Within HSE06, Zr$_{4}$GaCo (I422, #97) is found to have a unit cell volume (Z = 2) of 229.5 Å³.